First-principles data

Compound & Case & Theory & Remark & Vertical defect level above Ev, charge state 0 to +1 [eV] & Vertical (Franck–Condon) 0 → +1 transition level below the CBM [eV] \\
\hline
glassy La18.18Hf18.18O63.64 & chlorine on the oxygen site, site-averaged & HSE & this method missed its lab check; a learned potential made the glass; only 2 of 6 sites gave a value & 2.88 & 2.49 \\